| Crystal | Space group | System | Theory | Remark | Zero-phonon line for electron capture in charge state 0 [eV] |
|---|---|---|---|---|---|
| hexagonal Ca(OH)Cl | #186 | S at the Cl position | r²SCAN with HSE06 band edges | further charges may be stable | 4.25 |